Calculated properties

Formula  Symmetry  Functional  Result
Hf2Ti4In2N  I4/mmm, No. 139  r2SCAN  mean Bader charge (Hf) 0.65 e; mean Bader charge (Ti) 0.92 e; mean Bader charge (In) -1.48 e; mean Bader charge (N) -2.03 e
La6Ru2Ge  C2/c, No. 15  r2SCAN  mean Bader charge (La) 0.84 e; mean Bader charge (Ru) -1.60 e; mean Bader charge (Ge) -1.85 e
Pd2CuGa6  P-3m1, No. 164  r2SCAN  mean Bader charge (Pd) -0.94 e; mean Bader charge (Cu) -0.50 e; mean Bader charge (Ga) 0.40 e
C10H14F3NO3S  P21, No. 4  r2SCAN+rVV10  mean Bader charge (C) 0.41 e; mean Bader charge (H) 0.09 e; mean Bader charge (O) -1.23 e; mean Bader charge (N) -1.33 e; mean Bader charge (S) 1.75 e; mean Bader charge (F) -0.68 e